Calculated properties

## CrB-type LaGa in Cmcm
r²SCAN results
B: 48.0 GPa

## La2 Mg5 Sc1 in I4/mmm
r²SCAN results
B: 37.7 GPa

## Ca1 O1 S2 V1 in C2/m
r²SCAN results
B: 89.9 GPa

## Ba1 Ge6 N8 in Imm2
r²SCAN results
B: 130 GPa

## Cr1 Ga1 Ir1 Ti1 in F-43m
r²SCAN results
B: 161 GPa

## As1 Ga2 Y5 in I4/mcm
r²SCAN results
B: 60.0 GPa